Calculated properties

| Crystal | Space group | System | measured | Functional | Surface ionization potential [eV] |
|---|---|---|---|---|---|
| N | P42/mnm | (101) surface | N2 (solid): surface ionisation energy 14 eV | r²SCAN+rVV10 | 10.47 |
| Ga3Al2P4Sb(010) slab | Imm2 | 7.9 Å thick film | - | DFT (r2SCAN) | 4.93 |